Computed values

Formula; Space group; System; Theory; Density of states within about 0.4 eV of the Fermi level [states/eV per atom]; Energy relative to the unstrained cell [meV/atom]; Mean in-plane stress, positive in tension [GPa]
MgRuO4; Pnc2; +1.6% biaxial strain in (001), no Poisson relaxation; PBEsol; 0.639; 5.468; 5.000